DFT results

Within r²SCAN+U, GdCo2CmO6 in #26 is found to have a mean Bader charge (Gd) of 2.17 e, a mean Bader charge (Co) of 1.54 e, a mean Bader charge (Cm) of 2.13 e and a mean Bader charge (O) of -1.23 e. MgTi2In4 in #139 was studied in DFT-r2SCAN, where its mean Bader charge (Mg) equals 1.50 e, its mean Bader charge (Ti) equals 1.03 e and its mean Bader charge (In) equals -0.89 e. Within DFT-r2SCAN, WFe2 in #227 is found to have a mean Bader charge (W) of 0.24 e and a mean Bader charge (Fe) of -0.12 e. Within DFT-r2SCAN, Ti4Cr2Ge3C3 in #15 is found to have a mean Bader charge (Ti) of 1.54 e, a mean Bader charge (Cr) of 1.03 e, a mean Bader charge (Ge) of -0.89 e and a mean Bader charge (C) of -1.86 e.